- Ta₄YC₄ (I4/m): r2SCAN main component Vzz of the EFG tensor at C -0.41 ×10²¹ V/m², (Vxx − Vyy)/Vzz at the C site 0.52
- NpK₃O₄ (P2/c): r2SCAN square root of the a-axis mean-square displacement of K at 298 K 0.141 angstrom, √⟨u_b²⟩ of K at 298 K 0.152 angstrom, u_rms,∥c(K, 298 K) 0.154 angstrom, square root of the a-axis mean-square displacement of Np at 298 K 0.085 angstrom, √⟨u_b²⟩ of Np at 298 K 0.080 angstrom, u_rms,∥c(Np, 298 K) 0.072 angstrom
- Ni₉YCa₂ (R3̄m): r2SCAN bulk elastic modulus 125 GPa
- orthorhombic SiS₂: r2SCAN+rVV10 and r2SCAN mean polar LO phonon energy 67 meV
- L21 AlTiCu₂, (100) slab, outermost layer 2 Cu, subsurface TiAl: r2SCAN WF 4.59 eV
- AlGaGeSiAs₂ (P3m1): r2SCAN cell volume per atom 22.3 Å³/atom
- Ba3Sc4O9 (R-3), -3% biaxial strain in the (0001) plane: r2SCAN E(ε) − E(0) 26.92 meV/atom, mean in-plane stress (negative in compression) -9.860 GPa
- Cs₃B₁₃H₁₆ (P23): r2SCAN (remark: has imaginary modes) electronic contribution to the dielectric constant 2.37, refr. index 1.54, birefringence 0.000, reflectance R (hν < Eg) 0.045, αel 35.7 Å³ per formula unit, highest infrared-active longitudinal optical mode frequency 2625 cm-1
- TeO₃ (Pnna), for T = 600 K: r2SCAN lattice thermal conductivity (kL) 9.4 W m-1 K-1, monoisotopic lattice thermal conductivity 9.5 W m-1 K-1, lattice thermal conductivity at a crystallite size of 100 nm 5.7 W m-1 K-1, lattice thermal diffusivity αL 3.2 mm²/s, isochoric heat capacity per unit volume 2.89 MJ/(m³ K), heat-capacity-weighted relative anharmonic linewidth (% of phonon frequency) 2.2
- defect chalcopyrite Al₂HgS₄, (100) slab, outermost layer a half-occupied layer of S, subsurface a half-occupied layer of S and HgAl₂, from the bulk band edges: r2SCAN E_vac − E_VBM 7.49 eV
- ZnInGaO4 (Cmcm), holes: HSE06 + SOC 300 K Seebeck coefficient when doped to 1e+18 carriers per cubic centimeter 689 μV K⁻¹, 300 K Seebeck coefficient when doped to 1e+19 carriers per cubic centimeter 491 μV K⁻¹, 300 K Seebeck coefficient when doped to 1e+20 carriers per cubic centimeter 299 μV K⁻¹, 300 K Seebeck coefficient when doped to 1e+21 carriers per cubic centimeter 132 μV K⁻¹
- SnBe₂GeP₄ (I4̄), -1.5% equibiaxial strain in (001): LAK theoretical smallest valence-to-conduction band gap at the same k-point 1.802 eV